Calculations on VC7S2 in P3 (double counting: fixed, bands: r2scan, kelvin: 600) with r²SCAN+DMFT at 600 K with a fixed double counting yield a magnetic-ion share of the DMFT DOS at the gap edge where that share is smaller (0 if gapless or if a wide band sets the gap) of 0.00 %.
Calculations on MnO₃ (manganese(VI) oxide) in Pm3̄m, No. 221 (j: 1.1, double counting: fixed, bands: pbesol, kelvin: 600) with PBEsol+DMFT at 600 K with J = 1.1 eV and a fixed double counting yield a magnetic-ion share of the DMFT DOS at the gap edge where that share is smaller (0 if gapless or if a wide band sets the gap) of 0.00 %.
Calculations on CuN₈Ti₄Zn₃ in P1, No. 1 (double counting: fixed, bands: pbesol, kelvin: 600) with PBEsol+DMFT at 600 K with a fixed double counting yield a magnetic-ion share of the DMFT DOS at the gap edge where that share is smaller (0 if gapless or if a wide band sets the gap) of 0.00 %.
Calculations on Au₂CuNi in P4/mmm, No. 123 (double counting: fixed, bands: r2scan, kelvin: 600) with r²SCAN+DMFT at 600 K with a fixed double counting yield a magnetic-ion share of the DMFT DOS at the gap edge where that share is smaller (0 if gapless or if a wide band sets the gap) of 0.00 %.